First-principles data

amorphous Cu–N (68 at.% Cu and 32 at.% N) by r²SCAN (remark: a learned potential made the glass) -> density d 5.95 g/cc
HfRuTe in F-43m, No. 216 by r²SCAN+rVV10 -> ρ_calc 11.12 g/cc, decomposition energy (negative if stable) 57 meV per atom, cohesive energy per atom 6.02 eV atom⁻¹
Mn7SiO16 in Immm by r²SCAN+U -> ρ_calc 5.11 g/cc, decomposition energy (negative if stable) 24 meV per atom
CuAl2S4 in Fd-3m, No. 227 by r²SCAN -> ρ_calc 3.36 g/cc, decomposition energy (negative if stable) 47 meV per atom, cohesive energy per atom 4.23 eV atom⁻¹, total density of states (TDOS) at EF 0.53 per eV per atom